Simulation summary

[r2SCAN+rVV10] MnAsS4 in C2/m: energy above hull = 52 meV/atom, cohesive energy = 3.56 eV/atom, states at Fermi level = 0.15 per eV per atom, unenhanced Sommerfeld coefficient = 2.10 mJ/(mol K²), density = 3.71 g/cm³
[r2SCAN+rVV10] PdPt5Se12 in C2/m: energy above hull = 5 meV/atom, cohesive energy = 4.17 eV/atom, states at Fermi level = 0.02 per eV per atom, unenhanced Sommerfeld coefficient = 0.9 mJ/(mol K²), density = 8.56 g/cm³, formation energy with spin-orbit coupling = -0.410 eV/atom